First-principles data

Calculations on CaY3Al2 (space group Pmma) with r2SCAN yield an EFG tensor eigenvalue Vzz for Ca of 0.22 ×10²¹ V/m², an electric field gradient asymmetry η at the calcium nucleus of 0.39, a Ca quadrupolar coupling constant CQ (absolute value) of 0.221 MHz and a max. NQR freq. (Ca) of 0.047 MHz. Calculations on BaSrPtSi (space group R3m) with r2SCAN+rVV10 yield an EFG tensor eigenvalue Vzz for Ba of -10.4 ×10²¹ V/m², an electric field gradient asymmetry η at the barium nucleus of 0.00, a Ba quadrupolar coupling constant CQ (absolute value) of 59.5 MHz, a max. NQR freq. (Ba) of 29.8 MHz, an EFG tensor eigenvalue Vzz for Sr of -0.77 ×10²¹ V/m² and an electric field gradient asymmetry η at the strontium nucleus of 0.00. With r2SCAN+rVV10, we obtain for KTlZnCl6 (space group P312) an EFG tensor eigenvalue Vzz for Zn of -0.196 ×10²¹ V/m², an electric field gradient asymmetry η at the zinc nucleus of 0.00, a Zn quadrupolar coupling constant CQ (absolute value) of 0.578 MHz, a max. NQR freq. (Zn) of 0.173 MHz, an EFG tensor eigenvalue Vzz for Cl of -11.2 ×10²¹ V/m² and an electric field gradient asymmetry η at the chlorine nucleus of 0.89. With r2SCAN, we obtain for TaPdPtCu (space group I-4m2) an EFG tensor eigenvalue Vzz for Pd of -1.92 ×10²¹ V/m², an electric field gradient asymmetry η at the palladium nucleus of 0.00, a Pd quadrupolar coupling constant CQ (absolute value) of 30.6 MHz, a max. NQR freq. (Pd) of 9.17 MHz and an EFG tensor eigenvalue Vzz for Cu of -0.62 ×10²¹ V/m². With r2SCAN+U, we obtain for MgV3O(PO4)3 (space group P2_1) an EFG tensor eigenvalue Vzz for Mg of -0.53 ×10²¹ V/m², an electric field gradient asymmetry η at the magnesium nucleus of 0.51, a Mg quadrupolar coupling constant CQ (absolute value) of 2.55 MHz and a max. NQR freq. (Mg) of 0.730 MHz. With r2SCAN, we obtain for ScAgGa (space group P6_3/mmc) an EFG tensor eigenvalue Vzz for Sc of -1.36 ×10²¹ V/m², an electric field gradient asymmetry η at the scandium nucleus of 0.00, a Sc quadrupolar coupling constant CQ (absolute value) of 7.25 MHz, a max. NQR freq. (Sc) of 1.55 MHz, an EFG tensor eigenvalue Vzz for Ag of 10.0 ×10²¹ V/m² and an electric field gradient asymmetry η at the silver nucleus of 0.00. Calculations on CoRh2Ga8 (space group C2/m) with r2SCAN yield an EFG tensor eigenvalue Vzz for Co of -2.65 ×10²¹ V/m², an electric field gradient asymmetry η at the cobalt nucleus of 0.98, a Co quadrupolar coupling constant CQ (absolute value) of 26.9 MHz, a max. NQR freq. (Co) of 5.16 MHz, an EFG tensor eigenvalue Vzz for Rh of -2.15 ×10²¹ V/m² and an electric field gradient asymmetry η at the rhodium nucleus of 1. With r2SCAN, we obtain for Co4InAs3 (space group Imm2) an EFG tensor eigenvalue Vzz for In of -6.67 ×10²¹ V/m², an electric field gradient asymmetry η at the indium nucleus of 0.47, an In quadrupolar coupling constant CQ (absolute value) of 125 MHz and a max. NQR freq. (In) of 20.4 MHz. Calculations on Sr2InAl (space group P4/mmm) with r2SCAN yield an EFG tensor eigenvalue Vzz for Sr of -0.01 ×10²¹ V/m², an EFG tensor eigenvalue Vzz for In of -1.41 ×10²¹ V/m², an electric field gradient asymmetry η at the indium nucleus of 0.00, an In quadrupolar coupling constant CQ (absolute value) of 26.3 MHz, a max. NQR freq. (In) of 4.38 MHz and an EFG tensor eigenvalue Vzz for Al of 0.21 ×10²¹ V/m². With r2SCAN, we obtain for ZrTi4S8 (space group R-3m) an EFG tensor eigenvalue Vzz for Zr of 1.53 ×10²¹ V/m², an electric field gradient asymmetry η at the zirconium nucleus of 0.00, a Zr quadrupolar coupling constant CQ (absolute value) of 6.50 MHz and a max. NQR freq. (Zr) of 1.95 MHz. With r2SCAN+U+rVV10, we obtain for Rb2SrMnI6 (space group R-3) an EFG tensor eigenvalue Vzz for Rb of 1.97 ×10²¹ V/m², an electric field gradient asymmetry η at the rubidium nucleus of 0.00, a Rb quadrupolar coupling constant CQ (absolute value) of 6.37 MHz, a max. NQR freq. (Rb) of 3.18 MHz, an EFG tensor eigenvalue Vzz for Sr of 1.55 ×10²¹ V/m² and an electric field gradient asymmetry η at the strontium nucleus of 0.00. Calculations on MgAuZn (space group P63/mmc) with r2SCAN yield an EFG tensor eigenvalue Vzz for Mg of -0.27 ×10²¹ V/m², an electric field gradient asymmetry η at the magnesium nucleus of 0.00, a Mg quadrupolar coupling constant CQ (absolute value) of 1.32 MHz, a max. NQR freq. (Mg) of 0.396 MHz, an EFG tensor eigenvalue Vzz for Zn of 6.28 ×10²¹ V/m² and an electric field gradient asymmetry η at the zinc nucleus of 0.00. With r2SCAN, we obtain for CuNi3Se8 (space group C2/m) an EFG tensor eigenvalue Vzz for Cu of 0.67 ×10²¹ V/m², an electric field gradient asymmetry η at the copper nucleus of 0.63, a Cu quadrupolar coupling constant CQ (absolute value) of 3.55 MHz and a max. NQR freq. (Cu) of 1.89 MHz. Calculations on Sr3CdO4 (space group Cmmm) with r2SCAN yield an EFG tensor eigenvalue Vzz for Cd of -1.39 ×10²¹ V/m² and an electric field gradient asymmetry η at the cadmium nucleus of 0.02. With r2SCAN, we obtain for Ti5Si2P (space group I4/mcm) an EFG tensor eigenvalue Vzz for Si of 2.35 ×10²¹ V/m², an electric field gradient asymmetry η at the silicon nucleus of 0.75, an EFG tensor eigenvalue Vzz for P of 1.73 ×10²¹ V/m² and an electric field gradient asymmetry η at the phosphorus nucleus of 0.00. Calculations on YZrZn (space group Cmcm) with r2SCAN yield an EFG tensor eigenvalue Vzz for Y of -3.85 ×10²¹ V/m², an electric field gradient asymmetry η at the yttrium nucleus of 0.97, an EFG tensor eigenvalue Vzz for Zr of 6.68 ×10²¹ V/m², an electric field gradient asymmetry η at the zirconium nucleus of 0.63, a Zr quadrupolar coupling constant CQ (absolute value) of 28.4 MHz and a max. NQR freq. (Zr) of 8.00 MHz. Calculations on ZrV14W (space group Cmmm) with r2SCAN yield an EFG tensor eigenvalue Vzz for Zr of -5.49 ×10²¹ V/m², an electric field gradient asymmetry η at the zirconium nucleus of 0.67, a Zr quadrupolar coupling constant CQ (absolute value) of 23.4 MHz, a max. NQR freq. (Zr) of 6.53 MHz, an EFG tensor eigenvalue Vzz for W of -9.12 ×10²¹ V/m² and an electric field gradient asymmetry η at the tungsten nucleus of 0.75. Calculations on C16H20FeN14S2 (space group P-1) with r2SCAN+rVV10 yield an EFG tensor eigenvalue Vzz for Fe of -1.90 ×10²¹ V/m², an electric field gradient asymmetry η at the iron nucleus of 0.27, an EFG tensor eigenvalue Vzz for S of 21.6 ×10²¹ V/m², an electric field gradient asymmetry η at the sulfur nucleus of 0.05, a S quadrupolar coupling constant CQ (absolute value) of 36.2 MHz and a max. NQR freq. (S) of 18.1 MHz. Calculations on FeGaAl (space group Pmmm) with r2SCAN yield an EFG tensor eigenvalue Vzz for Ga of 16.2 ×10²¹ V/m², an electric field gradient asymmetry η at the gallium nucleus of 0.66, a Ga quadrupolar coupling constant CQ (absolute value) of 67.2 MHz and a max. NQR freq. (Ga) of 36.0 MHz. Calculations on collinsite (Ca2Mg(PO4)2·2H2O) with r2SCAN yield an EFG tensor eigenvalue Vzz for Ca of 2.52 ×10²¹ V/m², an electric field gradient asymmetry η at the calcium nucleus of 0.66, a Ca quadrupolar coupling constant CQ (absolute value) of 2.49 MHz, a max. NQR freq. (Ca) of 0.509 MHz, an EFG tensor eigenvalue Vzz for Mg of -1.67 ×10²¹ V/m² and an electric field gradient asymmetry η at the magnesium nucleus of 0.38. With r2SCAN+rVV10, we obtain for CH5ClN6 (space group P2_1/c) an EFG tensor eigenvalue Vzz for C of -1.31 ×10²¹ V/m², an electric field gradient asymmetry η at the carbon nucleus of 0.72, an EFG tensor eigenvalue Vzz for Cl of -3.25 ×10²¹ V/m², an electric field gradient asymmetry η at the chlorine nucleus of 0.61, a Cl quadrupolar coupling constant CQ (absolute value) of 6.42 MHz and a max. NQR freq. (Cl) of 3.41 MHz. With r2SCAN, we obtain for YMg2Ag2 (space group P-3m1) an EFG tensor eigenvalue Vzz for Ag of -1.68 ×10²¹ V/m² and an electric field gradient asymmetry η at the silver nucleus of 0.00. Calculations on CH3ClN4O4 (space group P2_1/c) with r2SCAN+rVV10 yield an EFG tensor eigenvalue Vzz for C of -2.86 ×10²¹ V/m², an electric field gradient asymmetry η at the carbon nucleus of 0.72, an EFG tensor eigenvalue Vzz for Cl of -0.42 ×10²¹ V/m², an electric field gradient asymmetry η at the chlorine nucleus of 0.83, a Cl quadrupolar coupling constant CQ (absolute value) of 0.828 MHz and a max. NQR freq. (Cl) of 0.459 MHz. Calculations on Ca2N2Br (space group C2/c) with r2SCAN yield an EFG tensor eigenvalue Vzz for Ca of 2.06 ×10²¹ V/m², an electric field gradient asymmetry η at the calcium nucleus of 0.72, a Ca quadrupolar coupling constant CQ (absolute value) of 2.03 MHz, a max. NQR freq. (Ca) of 0.411 MHz, an EFG tensor eigenvalue Vzz for N of -7.58 ×10²¹ V/m² and an electric field gradient asymmetry η at the nitrogen nucleus of 0.20. Calculations on Cs3Ba2UTe6 (space group C2/m) with r2SCAN+rVV10 yield an EFG tensor eigenvalue Vzz for Ba of 3.65 ×10²¹ V/m², an electric field gradient asymmetry η at the barium nucleus of 0.28, a Ba quadrupolar coupling constant CQ (absolute value) of 20.8 MHz and a max. NQR freq. (Ba) of 10.6 MHz. With r2SCAN+U, we obtain for Co2In2O7 (space group I4_1/amd) an EFG tensor eigenvalue Vzz for Co of 14.8 ×10²¹ V/m², an electric field gradient asymmetry η at the cobalt nucleus of 0.62, a Co quadrupolar coupling constant CQ (absolute value) of 150 MHz, a max. NQR freq. (Co) of 30.9 MHz, an EFG tensor eigenvalue Vzz for In of -12.3 ×10²¹ V/m² and an electric field gradient asymmetry η at the indium nucleus of 0.32. Calculations on CaPb (space group P4/mmm) with r2SCAN yield an EFG tensor eigenvalue Vzz for Ca of -0.91 ×10²¹ V/m², an electric field gradient asymmetry η at the calcium nucleus of 0.00, a Ca quadrupolar coupling constant CQ (absolute value) of 0.895 MHz, a max. NQR freq. (Ca) of 0.192 MHz, an EFG tensor eigenvalue Vzz for Pb of -52.8 ×10²¹ V/m² and an electric field gradient asymmetry η at the lead nucleus of 0.00. Calculations on Y2NiAuC (space group P4/mmm) with r2SCAN yield an EFG tensor eigenvalue Vzz for Y of -14.8 ×10²¹ V/m², an electric field gradient asymmetry η at the yttrium nucleus of 0.03, an EFG tensor eigenvalue Vzz for Ni of -5.46 ×10²¹ V/m², an electric field gradient asymmetry η at the nickel nucleus of 0.00, a Ni quadrupolar coupling constant CQ (absolute value) of 21.4 MHz and a max. NQR freq. (Ni) of 10.7 MHz. With r2SCAN+rVV10, we obtain for LaTeCl (space group Pnma) an EFG tensor eigenvalue Vzz for La of 2.69 ×10²¹ V/m², an electric field gradient asymmetry η at the lanthanum nucleus of 0.15, a La quadrupolar coupling constant CQ (absolute value) of 13.4 MHz, a max. NQR freq. (La) of 2.86 MHz, an EFG tensor eigenvalue Vzz for Te of -8.15 ×10²¹ V/m² and an electric field gradient asymmetry η at the tellurium nucleus of 0.16. With r2SCAN, we obtain for InSiP3 (space group Pnma) an EFG tensor eigenvalue Vzz for In of -10.6 ×10²¹ V/m², an electric field gradient asymmetry η at the indium nucleus of 0.62, an In quadrupolar coupling constant CQ (absolute value) of 198 MHz, a max. NQR freq. (In) of 31.9 MHz, an EFG tensor eigenvalue Vzz for Si of 0.57 ×10²¹ V/m² and an electric field gradient asymmetry η at the silicon nucleus of 0.32. With r2SCAN, we obtain for PbCrOsO6 (space group P312) an EFG tensor eigenvalue Vzz for O of 4.49 ×10²¹ V/m², an electric field gradient asymmetry η at the oxygen nucleus of 0.82, an O quadrupolar coupling constant CQ (absolute value) of 2.78 MHz and a max. NQR freq. (O) of 0.758 MHz. With r2SCAN, we obtain for ScTi3Sn2N2 (space group P3m1) an EFG tensor eigenvalue Vzz for Sc of 1.38 ×10²¹ V/m², an electric field gradient asymmetry η at the scandium nucleus of 0.00, a Sc quadrupolar coupling constant CQ (absolute value) of 7.32 MHz and a max. NQR freq. (Sc) of 1.57 MHz.